{"formula": "Bi2O2(SO4)", "sg": "C2/c, no. 15", "case": "free carriers (electrons)", "xc": "HSE06 + spin-orbit coupling", "300 K Seebeck coefficient when doped to 1e+18 carriers per cubic centimeter [μV/K]": -536, "300 K Seebeck coefficient when doped to 1e+19 carriers per cubic centimeter [μV/K]": -340, "300 K Seebeck coefficient when doped to 1e+20 carriers per cubic centimeter [μV/K]": -160, "300 K Seebeck coefficient when doped to 1e+21 carriers per cubic centimeter [μV/K]": -65}
{"formula": "ScZr2NiIr2Al3", "sg": "Amm2, no. 38", "xc": "r2SCAN", "average atomic basin volume of scandium from Bader analysis [Å3]": 10.5, "average atomic basin volume of zirconium from Bader analysis [Å3]": 13.4, "average atomic basin volume of nickel from Bader analysis [Å3]": 25.5, "average atomic basin volume of iridium from Bader analysis [Å3]": 29.4, "average atomic basin volume of aluminum from Bader analysis [Å3]": 9.6}
{"formula": "Pd4InAl3", "sg": "R-3m", "xc": "r2SCAN", "fraction of daylight transmitted by a 10-nm-thick film [%]": 67, "width of the hyperbolic frequency range [eV]": 0.00, "average imaginary part of the interband relative permittivity (800–2500 nm)": 5.8}
{"formula": "C5H5ClN4", "sg": "Cmce", "xc": "r2SCAN+rVV10", "energy above the hull (EAH) [meV atom⁻¹]": 263, "cohesive energy [eV per atom]": 4.78, "density ρ [g/cm^3]": 1.58}
{"formula": "SrAuIn", "sg": "Pnma, no. 62", "xc": "PET-OMat-S (machine-learned potential)", "V/N [A^3/atom]": 27.0}
{"formula": "Ag2Al2GeO6", "sg": "C2/m, no. 12", "xc": "r2SCAN", "elastic modulus c44 [GPa]": 7.1, "elastic modulus c55 [GPa]": 6.5, "elastic modulus c66 [GPa]": 104, "elastic modulus c15 [GPa]": 0.7, "elastic modulus c25 [GPa]": -2.7, "elastic modulus c35 [GPa]": -6.4}
{"formula": "SrCo2Ga5", "sg": "Immm, no. 71", "xc": "PBEsol", "N(E) within ~0.4 eV of EF [states/eV per atom]": 0.609}
{"formula": "Y3Ni2CuAl3", "sg": "P-62m", "xc": "r2SCAN", "formation energy per atom [eV per atom]": -0.57}
{"formula": "Ca4IrGa", "sg": "C2/c, no. 15", "xc": "r2SCAN", "Ca 3d contribution to N(EF) in states per eV per Ca atom": 0.23, "Ir 5d contribution to N(EF) in states per eV per Ir atom": 0.14, "Ga 4s contribution to N(EF) in states per eV per Ga atom": 0.017, "Ga 4p contribution to N(EF) in states per eV per Ga atom": 0.61}
{"formula": "Mn2AlGaGe2", "sg": "Imma, no. 74", "case": "AFM, alternating (110) planes", "xc": "AM05", "net magnetization [Bohr magnetons per atom]": 0.00}
{"formula": "Hf5CuSn3", "sg": "P63/mcm, no. 193", "xc": "r2SCAN", "density ρ [g/cm^3]": 11.89, "decomposition energy (negative if stable) [meV atom⁻¹]": -13, "cohesive energy [eV per atom]": 5.47, "Fermi-level density of states [per eV per atom]": 0.76}
{"formula": "PrNiIn4", "sg": "Cmcm, no. 63", "case": "neutral Pr monovacancy (V_Pr), under praseodymium-rich conditions", "xc": "r2SCAN", "E_f [eV]": 2.76}
{"formula": "CaBi2O6", "sg": "P42/mnm, no. 136", "case": "T/K = 300", "xc": "r2SCAN", "κL along a in a single 100 nm grain [W/m-K]": 5.9, "lattice thermal conductivity along the b axis within a single 100 nm grain [W/m-K]": 5.9, "lattice thermal conductivity along the c axis within a single 100 nm grain [W/m-K]": 4.5}
{"formula": "Cu3ZnF7", "sg": "R3m, no. 160", "xc": "r2SCAN+U", "average atomic basin volume of copper from Bader analysis [Å3]": 11.5, "average atomic basin volume of zinc from Bader analysis [Å3]": 11.6, "average atomic basin volume of fluorine from Bader analysis [Å3]": 15.2}
{"formula": "Ag7Cu", "sg": "P4/mmm, no. 123", "case": "+2% biaxial strain parallel to (110), zero out-of-plane strain", "xc": "vdW-DF-cx", "N(E) within ~0.2 eV of EF [states/eV per atom]": 0.287}
{"formula": "BaMgIn2Al", "sg": "I-4m2, no. 119", "xc": "r2SCAN", "N(EF) [per eV per atom]": 0.32}